NaHgPO4 (space group Cmcm), evaluated at temperature T = 300 K | r²SCAN | isochoric heat capacity Cv: 2.36 MJ/(m³ K)